Task: estimate the r2SCAN+rVV10 shifted to the HSE06 gap result for triclinic C₁₇H₉ClN₂O₂ (No. 2).
Answer: onset of direct absorption at 1 per μm 3.54 eV, theoretical onset above band gap 0.23 eV, onset of direct absorption at 10 per μm 3.90 eV, direct absorption at 589 nm 0.00 per μm and efficiency of an ideal solar cell 0.5 μm thick by direct absorption 1.2 %

Task: estimate the r2SCAN+U shifted to the HSE06 gap result for tetragonal CrF₄Sr (No. 140).
Answer: onset of direct absorption at 1 per μm 5.52 eV, theoretical onset above band gap 1.17 eV, onset of direct absorption at 10 per μm 9.19 eV, direct absorption at 589 nm 0.00 per μm and efficiency of an ideal solar cell 0.5 μm thick by direct absorption 0.0 %

Task: estimate the r2SCAN+rVV10 shifted to the HSE06 gap result for monoclinic Br₇CsHg₃ (No. 12).
Answer: onset of direct absorption at 1 per μm 2.95 eV, theoretical onset above band gap 0.21 eV, onset of direct absorption at 10 per μm 3.70 eV, direct absorption at 589 nm 0.00 per μm and efficiency of an ideal solar cell 0.5 μm thick by direct absorption 4.7 %

Task: estimate the r2SCAN shifted to the HSE06 gap result for monoclinic K₂O₇TeU (No. 14).
Answer: onset of direct absorption at 1 per μm 4.21 eV, theoretical onset above band gap 0.32 eV, onset of direct absorption at 10 per μm 4.56 eV, direct absorption at 589 nm 0.00 per μm and efficiency of an ideal solar cell 0.5 μm thick by direct absorption 0.0 %

Task: estimate the r2SCAN shifted to the HSE06 gap result for rhombohedral BiLaO₃ (No. 161).
Answer: onset of direct absorption at 1 per μm 4.50 eV, theoretical onset above band gap 0.11 eV, onset of direct absorption at 10 per μm 4.60 eV, direct absorption at 589 nm 0.00 per μm and efficiency of an ideal solar cell 0.5 μm thick by direct absorption 0.0 %

Task: estimate the r2SCAN+rVV10 shifted to the HSE06 gap result for K2NaSbCl6 (P21/c).
Answer: onset of direct absorption at 1 per μm 4.27 eV, theoretical onset above band gap 0.09 eV, onset of direct absorption at 10 per μm 4.39 eV, direct absorption at 589 nm 0.00 per μm and efficiency of an ideal solar cell 0.5 μm thick by direct absorption 0.0 %

Q: What does r2SCAN+rVV10 shifted to the HSE06 gap give for orthorhombic Al₂S₃ (No. 36)?
A: The onset of direct absorption at 1 per μm is 4.28 eV, the theoretical onset above band gap is 0.61 eV, the onset of direct absorption at 10 per μm is 4.78 eV, the direct absorption at 589 nm is 0.00 per μm and the efficiency of an ideal solar cell 0.5 μm thick by direct absorption is 0.0 %.

Task: estimate the r2SCAN shifted to the HSE06 gap result for tetragonal Ba₂Nb₃O₁₀Rb (No. 123).
Answer: onset of direct absorption at 1 per μm 3.78 eV, theoretical onset above band gap 0.98 eV, onset of direct absorption at 10 per μm 4.30 eV, direct absorption at 589 nm 0.00 per μm and efficiency of an ideal solar cell 0.5 μm thick by direct absorption 0.2 %

Task: estimate the r2SCAN+U shifted to the HSE06 gap result for LiCaCoF6 (C2/c).
Answer: onset of direct absorption at 1 per μm 4.21 eV, theoretical onset above band gap 0.11 eV, onset of direct absorption at 10 per μm 5.16 eV, direct absorption at 589 nm 0.00 per μm and efficiency of an ideal solar cell 0.5 μm thick by direct absorption 0.0 %

Q: What does r2SCAN shifted to the HSE06 gap give for orthorhombic O₇TaY₃ (No. 20)?
A: The onset of direct absorption at 1 per μm is 5.55 eV, the theoretical onset above band gap is 0.37 eV, the onset of direct absorption at 10 per μm is 5.92 eV, the direct absorption at 589 nm is 0.00 per μm and the efficiency of an ideal solar cell 0.5 μm thick by direct absorption is 0.0 %.

Q: What does r2SCAN+rVV10 shifted to the HSE06 gap give for Li2ZnI4 (Pnma)?
A: The onset of direct absorption at 1 per μm is 4.42 eV, the theoretical onset above band gap is 0.13 eV, the onset of direct absorption at 10 per μm is 4.91 eV, the direct absorption at 589 nm is 0.00 per μm and the efficiency of an ideal solar cell 0.5 μm thick by direct absorption is 0.0 %.

Q: What does r2SCAN shifted to the HSE06 gap give for trirutile MgO₆Sb₂?
A: The onset of direct absorption at 1 per μm is 3.97 eV, the theoretical onset above band gap is 0.77 eV, the onset of direct absorption at 10 per μm is 5.08 eV, the direct absorption at 589 nm is 0.00 per μm and the efficiency of an ideal solar cell 0.5 μm thick by direct absorption is 0.1 %.

Task: estimate the r2SCAN+rVV10 shifted to the HSE06 gap result for CsGaI4 (I-4).
Answer: onset of direct absorption at 1 per μm 3.96 eV, theoretical onset above band gap 0.34 eV, onset of direct absorption at 10 per μm 4.03 eV, direct absorption at 589 nm 0.00 per μm and efficiency of an ideal solar cell 0.5 μm thick by direct absorption 0.0 %

Task: estimate the r2SCAN+rVV10 shifted to the HSE06 gap result for monoclinic BF₄NO₂ (No. 14).
Answer: onset of direct absorption at 1 per μm 5.95 eV, theoretical onset above band gap 0.01 eV, onset of direct absorption at 10 per μm 6.10 eV, direct absorption at 589 nm 0.00 per μm and efficiency of an ideal solar cell 0.5 μm thick by direct absorption 0.0 %

Task: estimate the r2SCAN shifted to the HSE06 gap with spin–orbit coupling result for orthorhombic Cl₈LaPb₂Rb (No. 47).
Answer: onset of direct absorption at 1 per μm 4.35 eV, theoretical onset above band gap 0.47 eV, onset of direct absorption at 10 per μm 4.52 eV, direct absorption at 589 nm 0.00 per μm and efficiency of an ideal solar cell 0.5 μm thick by direct absorption 0.0 %

Task: estimate the r2SCAN+rVV10 shifted to the HSE06 gap result for RbLiPtBr6 (P312).
Answer: onset of direct absorption at 1 per μm 2.86 eV, theoretical onset above band gap 0.06 eV, onset of direct absorption at 10 per μm 2.97 eV, direct absorption at 589 nm 0.00 per μm and efficiency of an ideal solar cell 0.5 μm thick by direct absorption 6.3 %

Q: What does r2SCAN shifted to the HSE06 gap give for orthorhombic B₃NO₁₀Pb₃ (No. 62)?
A: The onset of direct absorption at 1 per μm is 4.64 eV, the theoretical onset above band gap is 0.15 eV, the onset of direct absorption at 10 per μm is 5.34 eV, the direct absorption at 589 nm is 0.00 per μm and the efficiency of an ideal solar cell 0.5 μm thick by direct absorption is 0.0 %.

Q: What does r2SCAN shifted to the HSE06 gap give for monoclinic GaH₆Li₂Tc (No. 8)?
A: The onset of direct absorption at 1 per μm is 3.80 eV, the theoretical onset above band gap is 0.73 eV, the onset of direct absorption at 10 per μm is 3.88 eV, the direct absorption at 589 nm is 0.00 per μm and the efficiency of an ideal solar cell 0.5 μm thick by direct absorption is 0.3 %.

Q: What does r2SCAN+rVV10 shifted to the HSE06 gap give for orthorhombic C₅H₉LuN₂O₈ (No. 20)?
A: The onset of direct absorption at 1 per μm is 6.44 eV, the theoretical onset above band gap is 0.11 eV, the onset of direct absorption at 10 per μm is 6.82 eV, the direct absorption at 589 nm is 0.00 per μm and the efficiency of an ideal solar cell 0.5 μm thick by direct absorption is 0.0 %.

Q: What does r2SCAN+U+rVV10 shifted to the HSE06 gap give for CaMnI4 (C2/m)?
A: The onset of direct absorption at 1 per μm is 4.17 eV, the theoretical onset above band gap is 0.41 eV, the onset of direct absorption at 10 per μm is 4.62 eV, the direct absorption at 589 nm is 0.00 per μm and the efficiency of an ideal solar cell 0.5 μm thick by direct absorption is 0.0 %.

Task: estimate the r2SCAN+rVV10 shifted to the HSE06 gap result for triclinic C₇H₉FN₂O₂ (No. 2).
Answer: onset of direct absorption at 1 per μm 4.42 eV, theoretical onset above band gap 0.13 eV, onset of direct absorption at 10 per μm 4.45 eV, direct absorption at 589 nm 0.00 per μm and efficiency of an ideal solar cell 0.5 μm thick by direct absorption 0.0 %

Task: estimate the r2SCAN+rVV10 shifted to the HSE06 gap result for rhombohedral La₃Rb₄S₈Y (No. 166).
Answer: onset of direct absorption at 1 per μm 3.61 eV, theoretical onset above band gap 0.25 eV, onset of direct absorption at 10 per μm 3.83 eV, direct absorption at 589 nm 0.00 per μm and efficiency of an ideal solar cell 0.5 μm thick by direct absorption 0.8 %

Task: estimate the r2SCAN+U shifted to the HSE06 gap result for rhombohedral F₆Li₂NiTl₂ (No. 166).
Answer: onset of direct absorption at 1 per μm 5.44 eV, theoretical onset above band gap 0.20 eV, onset of direct absorption at 10 per μm 5.54 eV, direct absorption at 589 nm 0.00 per μm and efficiency of an ideal solar cell 0.5 μm thick by direct absorption 0.0 %

Task: estimate the r2SCAN+rVV10 shifted to the HSE06 gap result for Rb2CdZn2S4 (C2/m).
Answer: onset of direct absorption at 1 per μm 3.64 eV, theoretical onset above band gap 0.63 eV, onset of direct absorption at 10 per μm 4.36 eV, direct absorption at 589 nm 0.00 per μm and efficiency of an ideal solar cell 0.5 μm thick by direct absorption 0.8 %